## SnIrZrLi in F-43m, no. 216
r2SCAN results
unit-cell volume: 269.4 Å³
number of atoms in the cell: 16

## BeF2 in C2/m
r²SCAN+rVV10 results
unit-cell volume (72 atoms): 1193 Å³

## Al2Rh4FeAg in P4/mmm, no. 123
r²SCAN+rVV10 results
unit-cell volume: 110.0 Å³
number of formula units Z: 1
volume per atom: 13.75 Å³

## Zn2Y2O5 in P21/c, no. 14
r2SCAN results
unit-cell volume (36 atoms): 486.4 Å³

## CdNa2Br4 in Cmmm, no. 65
r2SCAN results
unit-cell volume (Z = 2): 410.6 Å³

## Fe2Te in P-3m1, no. 164
r²SCAN+rVV10 results
remark: doubtful
unit-cell volume (6 atoms): 114.3 Å³

## NiPtFe2 in Pmmm, no. 47
EAM (force field) results
unit-cell volume: 47.31 Å³
number of atoms in the cell: 4
volume per atom: 11.83 Å³

## ordered In0.5Ga0.5As in Pmc21, no. 26
MACE-MPA-0 (machine-learned potential) results
unit-cell volume (8 atoms): 214.3 Å³
volume per atom: 26.78 Å³

## TaC in P63/mmc, no. 194
PBE results
unit-cell volume (4 atoms): 47.30 Å³

## IrTiGe in Pnma, no. 62
HSE06 results
unit-cell volume (12 atoms): 180.8 Å³

## CsLi3Ba4As3 in P3m1
r²SCAN+rVV10 results
unit-cell volume: 799.3 Å³
number of atoms in the cell: 22

## K2Ge2Se5 in C2/c, no. 15
PET-OMat-S (machine-learned potential) results
remark: doubtful: it relaxed to a cell whose proportions differ from the given one's by over 8%
unit-cell volume (Z = 4): 1276 Å³